Calculated properties

rhombohedral Li4Pb3O8 (space group R-3m, No. 166) by DFT (r2SCAN) → unit cell volume (hexagonal axes) 566.5 Å³, number of atoms in the cell 45
monoclinic Mo5Cr11 (space group Pm, No. 6) by r²SCAN+rVV10 → unit cell volume (16 atoms) 218.2 Å³, volume per atom 13.64 Å³
WCo2Ni (space group P4/mmm) by MACE-MPA-0 (machine-learned potential) → unit cell volume 46.71 Å³, number of atoms in the cell 4, volume per atom 11.68 Å³
cubic NiCu (space group Pm-3m, No. 221) by EAM (force field) → unit cell volume (2 atoms) 24.21 Å³
trigonal Ru2Ni (space group P-3m1, No. 164) by DFT (PBEsol) → unit cell volume 37.68 Å³, number of atoms in the cell 3, volume per atom 12.56 Å³
tetragonal ordered Hf0.5Ti0.5Zn (space group P4/mmm, No. 123) by DFT (r2SCAN) → unit cell volume 66.72 Å³, number of atoms in the cell 4, volume per atom 16.68 Å³
monoclinic In3AlN3As (space group Pm, No. 6) by PET-OMat-S (machine-learned potential) → unit cell volume 139.4 Å³, number of formula units Z 1, volume per atom 17.42 Å³
tetragonal MgMnSi (space group P4/nmm, No. 129) by DFT (r2SCAN) → unit cell volume 100.2 Å³, number of formula units Z 2, volume per atom 16.70 Å³